Computed values

crystal; symmetry; theory; result
orthorhombic GeSiO₄; C222₁; MACE-MPA-0 (machine-learned potential); "cell volume 376.1 Å³; number of formula units Z 4"
CrVO4; Cc; HSE06+D3; "cell volume V 235.7 Å³; number of formula units Z 4"